DFT results

Formula, Symmetry, Case, Method, Remark, Result
MoNbW, C2/m, -, DFT-r2SCAN, -, number of electrons in occupied 4d states per Nb atom 4.2; DOS-weighted average of E − EF over occupied Nb 4d states -2.32 eV; number of electrons in occupied 5d states per W atom 4.9; DOS-weighted average of E − EF over occupied W 5d states -2.45 eV; number of electrons in occupied 4d states per Mo atom 5.2; DOS-weighted average of E − EF over occupied Mo 4d states -2.47 eV
Al6Cu6Y, Immm, -, DFT-r2SCAN, -, principal EFG component Vzz at the Y site -0.83 ×10²¹ V/m²; asymmetry parameter of the electric field gradient at Y 0.44
Zr2TaMn, P4mm, -, DFT-r2SCAN, -, enthalpy of formation 0.08 eV per atom
MgO2V, Fd-3m, -, r²SCAN+U, -, shear modulus 118 GPa; elastic modulus (E) 289 GPa
Cs2HfO12Te3, R-3m, -, DFT-r2SCAN, -, principal EFG component Vzz at the Cs site -1.28 ×10²¹ V/m²; asymmetry parameter of the electric field gradient at Cs 0.00; Cs quadrupolar coupling constant CQ (absolute value) 0.106 MHz; frequency of the uppermost Cs NQR line 0.023 MHz; principal EFG component Vzz at the Hf site -13.7 ×10²¹ V/m²; asymmetry parameter of the electric field gradient at Hf 0.00
Al2NP, R3m, +1.6% biaxial strain in the (10-10) plane, r²SCAN+D3(BJ), -, reflectance R at λ = 589 nm 22.34 %; RI at 589 nm 2.790; k (589 nm) 0.076; RI at 193 nm 2.393; k (193 nm) 2.534
NOSb2Sr6, Fm-3m, -, r²SCAN+rVV10, -, principal EFG component Vzz at the Sr site -14.3 ×10²¹ V/m²; asymmetry parameter of the electric field gradient at Sr 0.00; Sr quadrupolar coupling constant CQ (absolute value) 105 MHz; frequency of the uppermost Sr NQR line 17.6 MHz; principal EFG component Vzz at the Sb site 0.00 ×10²¹ V/m²; principal EFG component Vzz at the O site 0.00 ×10²¹ V/m²
Ti3Sn7O20, Cmmm, "Ti vacancy, site 2a at 0 0 0, in the growth that favours it most", r²SCAN with HSE06 band edges, -, "formation energy (charge 0, Fermi level at VBM) 8.55 eV; formation energy (charge -1, Fermi level at VBM) 10.20 eV; formation energy (charge -3, Fermi level at VBM) 13.46 eV"
melilite-type Be2O7SiY2, -, -, DFT-r2SCAN, -, single-crystal elastic constant C11 321 GPa; single-crystal elastic constant C12 124 GPa; single-crystal elastic constant C13 93.3 GPa; single-crystal elastic constant C33 298 GPa; single-crystal elastic constant C44 83.1 GPa; single-crystal elastic constant C66 114 GPa
AgTaO3, R-3c, electrons, r²SCAN with spin–orbit coupling, -, absolute Seebeck coefficient S(T = 600 K) at doping level N = 1e+18 cm⁻³ -690 μV K⁻¹; absolute Seebeck coefficient S(T = 600 K) at doping level N = 1e+19 cm⁻³ -492 μV K⁻¹; absolute Seebeck coefficient S(T = 600 K) at doping level N = 1e+20 cm⁻³ -297 μV K⁻¹; absolute Seebeck coefficient S(T = 600 K) at doping level N = 1e+21 cm⁻³ -119 μV K⁻¹
AsRb3, P6_3/mmc, (0001) slab, r²SCAN+rVV10, -, surface energy γ 0.25 J m⁻²
IK2N3, P4/mbm, -, DFT-r2SCAN, -, energy above the convex hull 8 meV atom⁻¹; cohesion energy 3.58 eV per atom; density ρ 2.88 g/cm³; heat of formation with spin-orbit effects included -0.684 eV per atom
Zn2SeS, P-4m2, holes, r²SCAN with spin–orbit coupling, -, maximum PF/τ at 300 K with a Seebeck coefficient of at least 100 μV/K in magnitude 8.6 ×10¹⁰ W/(m K² s)
O2Zr, C2/m, -, DFT-r2SCAN, -, CBM effective mass 1.50 m_0
RuPtCoNi2Al3, R3m, 1 + 1 superlattice, MS0, doubtful: it includes the strain energy of another functional's geometry, enthalpy of formation -0.66 eV per atom
AuGa4Mg5, P4/mmm, -, DFT-r2SCAN, -, density of states at the Fermi energy including spin-orbit interaction 0.32 per eV per atom
Sn4Se3Te5, -, sheet, r²SCAN+rVV10, -, DOS within ~0.2 eV of EF 0.209 states/eV per atom
N2SeU2, P-3m1, -, DFT-r2SCAN, -, lightness in the CIE L*a*b* color space 57
GeP4S7, P-3m1, -, GLLB-SC, -, reciprocal of the direction-averaged inverse hole effective mass 0.489 m_0
AlMgY2, P4/mmm, -, HSE12s, -, lowest q = 0 optical phonon frequency ν_opt (minus sign if imaginary) 113.7 1/cm
amorphous As27Se43S30, -, -, r²SCAN with HSE06's shift, a learned potential made the glass, refractive index at a wavelength of 1550 nm 2.580
S4Ta2Ti, C2/m, -, DFT-r2SCAN, "metallic, and in good metals electrons carry most of the heat", B/G 1.73; longitudinal speed of sound 5.18 km/s; transverse speed of sound 2.96 km/s; average sound speed v_avg 3.29 km/s; Debye temperature TD 377 K; minimum lattice thermal conductivity κ_min 0.92 W/(m K)
MoNZr, P4/nmm, -, r²SCAN+SOC, -, theoretical Eg 0.00 eV
Y2AgIn, Fm-3m, -, DFT-r2SCAN, -, temperature coefficient of resistivity at 300 K 0.34 % per K; 77 K resistivity 13 micro-ohm cm; lowest 8 nm nanowire resistivity among the three axes at 300 K 74 micro-ohm cm; 300 K current-weighted mean free path of conduction electrons 4.5 nm; Drude relaxation time at 300 K 9.9 fs; electron thermal conductivity ke at 300 K (WF law) 13 W/(m K)